## ordered Mg<sub>0.75</sub>Zn<sub>0.25</sub>Se [P-43m]
r2SCAN results
formation energy from the elements: -1.30 eV/atom

## MgAl<sub>2</sub>O<sub>4</sub> spinel, -1.5% biaxial strain in the (110) plane, other dimensions held
HSE06 results
calculated E<sub>g</sub>: 7.46 eV

## SrLu<sub>2</sub>O<sub>4</sub> [Pnma], (001) surface plane
r2SCAN results
surface energy γ: 1.12 J/m2

## Sr2Au5Ga3 [P-4m2]
r2SCAN results
formation energy from the elements: -0.57 eV/atom

## Ca<sub>4</sub>PtAu<sub>3</sub> [Pmm2]
r2SCAN results
400–700 nm absorption cross section per volume of a sphere in water in the small-particle limit: 24 μm²/μm³
700–1350 nm absorption cross section per volume of a sphere in water in the small-particle limit: 10 μm²/μm³

## MnPd<sub>3</sub> [Pm-3m], on the lattice of MnNi3
PBEsol results
softest optical mode frequency at q = 0 (negative if unstable): 246.9 1/cm

## B [P4<sub>2</sub>/nnm]
r2SCAN results
average QTAIM charge of B: 0.00 e

## KFeS2 [C2/c], at 300 K
r2SCAN results
cutoff frequency for 50% of the phonon heat transport: 79 1/cm
cutoff frequency for 90% of the phonon heat transport: 219 1/cm

## Pt<sub>15</sub>SbS<sub>16</sub> [C2]
r2SCAN results
calculated E<sub>gap</sub> (HOMO-LUMO): 0.000 eV

## V<sub>3</sub>Ga<sub>2</sub>N [P4<sub>1</sub>32]
r2SCAN results
400–700 nm absorption cross section per volume of a sphere in water in the small-particle limit: 14 μm²/μm³
700–1350 nm absorption cross section per volume of a sphere in water in the small-particle limit: 5.1 μm²/μm³

## NaBiMnCl<sub>6</sub> [P-31c]
r2SCAN+U+rVV10 results
energy above the convex hull: 0.0 meV atom⁻¹
density ρ: 3.55 g/cm^3
formation energy with SOC: -1.471 eV/atom

## YScSe3 [R3c]
r2SCAN+rVV10 results
volume per atom: 26.1 Å3/atom

## Nb2Ga [I4/mcm]
r2SCAN results
formation energy from the elements: -0.34 eV/atom

## Mg<sub>2</sub>La [P6<sub>3</sub>/mmc], Cd dopant on a Mg site (site 1 of 2), 1 in 24
r2SCAN-L results
remark: doubtful: it includes the strain energy of another functional's geometry
substitutional energy: -0.37 eV

## Bi<sub>2</sub>WO<sub>6</sub> [Pca2<sub>1</sub>], neutral W-site vacancy, W-rich
r2SCAN results
change in net magnetisation: 0.0 Bohr magnetons

## C<sub>7</sub>H<sub>8</sub>Cl<sub>2</sub>O<sub>4</sub> [C2]
LDA results
remark: doubtful
directionally averaged hole effective mass (harmonic mean): 7.944 m_0